Simulation summary

formula & space group & theory & result \\
\hline
TaNb6Al & Pm-3 & DFT-r2SCAN & unscreened Drude plasma frequency ħω_p 3.08 eV; first (lowest) plasmon energy 20.46 eV; LSPR quality factor −ε′/ε″ (λ = 633 nm) 0.25; absorptance averaged over the solar spectrum in the opaque limit 33 %; T$_{lum}$ (film thickness 10 nm) 16 %; mean ε2 over 800–2500 nm (interband only, no Drude term) 73 \\
In3 Pt2 Sr1 & Cmcm, orthorhombic & DFT-r2SCAN & unscreened Drude plasma frequency ħω_p 4.31 eV; lowest bare plasma energy over all polarisations 3.01 eV; first (lowest) plasmon energy 11.69 eV; absorptance averaged over the solar spectrum in the opaque limit 42 %; T$_{lum}$ (film thickness 10 nm) 25 %; energy width ΔE of the hyperbolic window 0.00 eV \\
Ba2 O6 Ta1 Zn1 & Fm$\bar{3}$m, cubic & DFT-r2SCAN & unscreened Drude plasma frequency ħω_p 2.42 eV; first (lowest) plasmon energy 1.61 eV; spectral width of the transmission window above the plasmon 0.01 eV; absorptance averaged over the solar spectrum in the opaque limit 71 %; T$_{lum}$ (film thickness 10 nm) 98 %; mean ε2 over 800–2500 nm (interband only, no Drude term) 3.8 \\
Zr8CO3 & C2/m & DFT-r2SCAN & unscreened Drude plasma frequency ħω_p 2.74 eV; lowest bare plasma energy over all polarisations 2.29 eV; first (lowest) plasmon energy 16.56 eV; absorptance averaged over the solar spectrum in the opaque limit 49 %; T$_{lum}$ (film thickness 10 nm) 29 %; energy width ΔE of the hyperbolic window 0.00 eV \\
La1 Ru1 Sn3 & I4mm, tetragonal & DFT-r2SCAN & unscreened Drude plasma frequency ħω_p 3.52 eV; lowest bare plasma energy over all polarisations 3.02 eV; first (lowest) plasmon energy 13.67 eV; absorptance averaged over the solar spectrum in the opaque limit 46 %; T$_{lum}$ (film thickness 10 nm) 23 %; energy width ΔE of the hyperbolic window 0.00 eV \\
ScHfNiSi2 & C2/m & DFT-r2SCAN & unscreened Drude plasma frequency ħω_p 3.11 eV; lowest bare plasma energy over all polarisations 2.91 eV; first (lowest) plasmon energy 17.92 eV; absorptance averaged over the solar spectrum in the opaque limit 49 %; T$_{lum}$ (film thickness 10 nm) 26 %; energy width ΔE of the hyperbolic window 0.00 eV \\
Ga2 Pd1 Zr1 & P4/mmm, tetragonal & DFT-r2SCAN & unscreened Drude plasma frequency ħω_p 5.55 eV; lowest bare plasma energy over all polarisations 5.04 eV; first (lowest) plasmon energy 14.84 eV; LSPR quality factor −ε′/ε″ (λ = 633 nm) 0.05; absorptance averaged over the solar spectrum in the opaque limit 42 %; T$_{lum}$ (film thickness 10 nm) 31 % \\
Cu8 Mg3 Sc1 & R3m, rhombohedral & DFT-r2SCAN & unscreened Drude plasma frequency ħω_p 5.01 eV; lowest bare plasma energy over all polarisations 4.67 eV; first (lowest) plasmon energy 11.50 eV; LSPR quality factor −ε′/ε″ (λ = 633 nm) 1.0; absorptance averaged over the solar spectrum in the opaque limit 25 %; T$_{lum}$ (film thickness 10 nm) 32 % \\
Cu1 Sr1 Zn2 & R3m, rhombohedral & DFT-r2SCAN & unscreened Drude plasma frequency ħω_p 5.94 eV; lowest bare plasma energy over all polarisations 3.41 eV; first (lowest) plasmon energy 3.12 eV; spectral width of the transmission window above the plasmon 0.00 eV; LSPR quality factor −ε′/ε″ (λ = 633 nm) 0.98; absorptance averaged over the solar spectrum in the opaque limit 30 % \\
Cu6 Sn5 Yb3 & Immm, orthorhombic & DFT-r2SCAN & unscreened Drude plasma frequency ħω_p 3.45 eV; lowest bare plasma energy over all polarisations 3.18 eV; first (lowest) plasmon energy 13.63 eV; LSPR quality factor −ε′/ε″ (λ = 633 nm) 0.17; absorptance averaged over the solar spectrum in the opaque limit 42 %; T$_{lum}$ (film thickness 10 nm) 26 % \\
ordered Ta$_{0.5}$Nb$_{0.5}$Rh & P4/mmm, tetragonal & DFT-r2SCAN & unscreened Drude plasma frequency ħω_p 7.49 eV; lowest bare plasma energy over all polarisations 7.40 eV; first (lowest) plasmon energy 10.05 eV; absorptance averaged over the solar spectrum in the opaque limit 35 %; T$_{lum}$ (film thickness 10 nm) 13 %; energy width ΔE of the hyperbolic window 0.00 eV \\
Cu4 Mg1 Zn8 & I4/m, tetragonal & DFT-r2SCAN & unscreened Drude plasma frequency ħω_p 7.96 eV; first (lowest) plasmon energy 12.88 eV; LSPR quality factor −ε′/ε″ (λ = 633 nm) 0.28; absorptance averaged over the solar spectrum in the opaque limit 26 %; T$_{lum}$ (film thickness 10 nm) 14 %; energy width ΔE of the hyperbolic window 0.00 eV \\
Au1 Mg1 Pd1 Pt1 & Pmmm, orthorhombic & DFT-r2SCAN & unscreened Drude plasma frequency ħω_p 6.14 eV; lowest bare plasma energy over all polarisations 5.69 eV; LSPR quality factor −ε′/ε″ (λ = 633 nm) 0.14; absorptance averaged over the solar spectrum in the opaque limit 36 %; T$_{lum}$ (film thickness 10 nm) 20 %; energy width ΔE of the hyperbolic window 0.00 eV \\
Ag15InGa4 & P4/mmm & DFT-r2SCAN & unscreened Drude plasma frequency ħω_p 7.81 eV; lowest bare plasma energy over all polarisations 7.54 eV; LSPR quality factor −ε′/ε″ (λ = 633 nm) 3.7; absorptance averaged over the solar spectrum in the opaque limit 15 %; T$_{lum}$ (film thickness 10 nm) 43 %; energy width ΔE of the hyperbolic window 0.00 eV \\
Ag1 Sn1 Y2 & Amm2, orthorhombic & DFT-r2SCAN & unscreened Drude plasma frequency ħω_p 2.64 eV; lowest bare plasma energy over all polarisations 1.95 eV; first (lowest) plasmon energy 12.59 eV; LSPR quality factor −ε′/ε″ (λ = 633 nm) 0.06; absorptance averaged over the solar spectrum in the opaque limit 50 %; T$_{lum}$ (film thickness 10 nm) 36 % \\
Fe1 Ni9 Ta2 & P4/mmm, tetragonal & DFT-r2SCAN & unscreened Drude plasma frequency ħω_p 2.51 eV; lowest bare plasma energy over all polarisations 2.01 eV; first (lowest) plasmon energy 16.38 eV; absorptance averaged over the solar spectrum in the opaque limit 38 %; T$_{lum}$ (film thickness 10 nm) 11 %; energy width ΔE of the hyperbolic window 0.00 eV \\
YNiRh2Si2 & Imma & DFT-r2SCAN & unscreened Drude plasma frequency ħω_p 3.00 eV; lowest bare plasma energy over all polarisations 2.81 eV; first (lowest) plasmon energy 18.81 eV; LSPR quality factor −ε′/ε″ (λ = 633 nm) 0.03; absorptance averaged over the solar spectrum in the opaque limit 49 %; T$_{lum}$ (film thickness 10 nm) 27 % \\
C3 N3 Si2 Ti8 & P$\bar{3}$m1, trigonal & DFT-r2SCAN & unscreened Drude plasma frequency ħω_p 3.22 eV; lowest bare plasma energy over all polarisations 1.90 eV; first (lowest) plasmon energy 13.72 eV; LSPR quality factor −ε′/ε″ (λ = 633 nm) 0.16; absorptance averaged over the solar spectrum in the opaque limit 41 %; T$_{lum}$ (film thickness 10 nm) 23 % \\
Ni12 Sn3 W1 & P4/mmm, tetragonal & DFT-r2SCAN & unscreened Drude plasma frequency ħω_p 2.28 eV; lowest bare plasma energy over all polarisations 1.45 eV; first (lowest) plasmon energy 16.69 eV; LSPR quality factor −ε′/ε″ (λ = 633 nm) 0.37; absorptance averaged over the solar spectrum in the opaque limit 37 %; T$_{lum}$ (film thickness 10 nm) 20 % \\
Mg2GaSn3 & P4/mmm & DFT-r2SCAN & unscreened Drude plasma frequency ħω_p 9.10 eV; lowest bare plasma energy over all polarisations 8.94 eV; first (lowest) plasmon energy 13.22 eV; LSPR quality factor −ε′/ε″ (λ = 633 nm) 1.3; absorptance averaged over the solar spectrum in the opaque limit 15 %; T$_{lum}$ (film thickness 10 nm) 13 % \\
Ca1 P2 Pd5 Y1 & P4/mmm, tetragonal & DFT-r2SCAN & unscreened Drude plasma frequency ħω_p 3.09 eV; lowest bare plasma energy over all polarisations 2.32 eV; first (lowest) plasmon energy 12.04 eV; LSPR quality factor −ε′/ε″ (λ = 633 nm) 0.22; absorptance averaged over the solar spectrum in the opaque limit 42 %; T$_{lum}$ (film thickness 10 nm) 24 % \\
Ag1 In1 Sr1 Zn2 & Imm2, orthorhombic & DFT-r2SCAN & unscreened Drude plasma frequency ħω_p 5.98 eV; lowest bare plasma energy over all polarisations 5.44 eV; first (lowest) plasmon energy 10.35 eV; LSPR quality factor −ε′/ε″ (λ = 633 nm) 1.0; absorptance averaged over the solar spectrum in the opaque limit 28 %; T$_{lum}$ (film thickness 10 nm) 34 % \\
Bi1 Ge5 Te4 & I4/mmm, tetragonal & r2SCAN+rVV10 & unscreened Drude plasma frequency ħω_p 3.73 eV; lowest bare plasma energy over all polarisations 3.07 eV; first (lowest) plasmon energy 5.70 eV; LSPR quality factor −ε′/ε″ (λ = 633 nm) 1.2; absorptance averaged over the solar spectrum in the opaque limit 19 %; T$_{lum}$ (film thickness 10 nm) 10 % \\
CoRhAs & Pnma & DFT-r2SCAN & unscreened Drude plasma frequency ħω_p 2.75 eV; lowest bare plasma energy over all polarisations 2.60 eV; absorptance averaged over the solar spectrum in the opaque limit 48 %; T$_{lum}$ (film thickness 10 nm) 24 %; mean ε2 over 800–2500 nm (interband only, no Drude term) 29 \\